First-principles data

r²SCAN with spin–orbit coupling run on CdCl₄Na₂ [Pbam], holes finished: thermopower at 900 K for a doping level of 1e+18 cm⁻³ = 850 μV K⁻¹, thermopower at 900 K for a doping level of 1e+19 cm⁻³ = 652 μV K⁻¹, thermopower at 900 K for a doping level of 1e+20 cm⁻³ = 453 μV K⁻¹, thermopower at 900 K for a doping level of 1e+21 cm⁻³ = 255 μV K⁻¹
r²SCAN with spin–orbit coupling run on MgPdPt2O6 [Cmmm], holes (remark: The undoped crystal's own electrons and holes change the coefficient by 10 μV/K or more up to 10¹⁹ per cm³ at 900 K, and the second set's often at heavier doping and lower temperature too. Those values hang on the gap, and on giving electrons and holes the same relaxation time. r2SCAN usually makes a gap too narrow. HSE06 gives these bands a gap of 2.18 eV) finished: thermopower at 900 K for a doping level of 1e+18 cm⁻³ = 390 μV K⁻¹, thermopower at 900 K for a doping level of 1e+19 cm⁻³ = 537 μV K⁻¹, thermopower at 900 K for a doping level of 1e+20 cm⁻³ = 356 μV K⁻¹, thermopower at 900 K for a doping level of 1e+21 cm⁻³ = 152 μV K⁻¹
HSE06 with spin–orbit coupling run on Ag₂Cl₄Pd [Cmce], electrons finished: thermopower at 900 K for a doping level of 1e+18 cm⁻³ = -781 μV K⁻¹, thermopower at 900 K for a doping level of 1e+19 cm⁻³ = -583 μV K⁻¹, thermopower at 900 K for a doping level of 1e+20 cm⁻³ = -384 μV K⁻¹, thermopower at 900 K for a doping level of 1e+21 cm⁻³ = -182 μV K⁻¹
HSE06 with spin–orbit coupling run on MgO₅Zr₂ [Cmcm], electrons finished: thermopower at 900 K for a doping level of 1e+18 cm⁻³ = -727 μV K⁻¹, thermopower at 900 K for a doping level of 1e+19 cm⁻³ = -529 μV K⁻¹, thermopower at 900 K for a doping level of 1e+20 cm⁻³ = -332 μV K⁻¹, thermopower at 900 K for a doping level of 1e+21 cm⁻³ = -147 μV K⁻¹
r²SCAN with spin–orbit coupling run on NaC₃H₂O₃N₃·H₂O [P-1], electrons (remark: The electrons are so heavy that they may hop rather than move in bands, which the calculation assumes) finished: thermopower at 900 K for a doping level of 1e+18 cm⁻³ = -777 μV K⁻¹, thermopower at 900 K for a doping level of 1e+19 cm⁻³ = -578 μV K⁻¹, thermopower at 900 K for a doping level of 1e+20 cm⁻³ = -380 μV K⁻¹, thermopower at 900 K for a doping level of 1e+21 cm⁻³ = -183 μV K⁻¹
r²SCAN with spin–orbit coupling run on cubic AsB [F-43m], holes finished: thermopower at 900 K for a doping level of 1e+18 cm⁻³ = 610 μV K⁻¹, thermopower at 900 K for a doping level of 1e+19 cm⁻³ = 414 μV K⁻¹, thermopower at 900 K for a doping level of 1e+20 cm⁻³ = 229 μV K⁻¹, thermopower at 900 K for a doping level of 1e+21 cm⁻³ = 88 μV K⁻¹
HSE06 with spin–orbit coupling run on BHNa₂O₃ [Pnma], electrons finished: thermopower at 900 K for a doping level of 1e+18 cm⁻³ = -554 μV K⁻¹, thermopower at 900 K for a doping level of 1e+19 cm⁻³ = -357 μV K⁻¹, thermopower at 900 K for a doping level of 1e+20 cm⁻³ = -172 μV K⁻¹
r²SCAN with spin–orbit coupling run on Na₂O₁₃W₄ [C2/m], electrons finished: thermopower at 900 K for a doping level of 1e+18 cm⁻³ = -656 μV K⁻¹, thermopower at 900 K for a doping level of 1e+19 cm⁻³ = -457 μV K⁻¹, thermopower at 900 K for a doping level of 1e+20 cm⁻³ = -259 μV K⁻¹, thermopower at 900 K for a doping level of 1e+21 cm⁻³ = -68 μV K⁻¹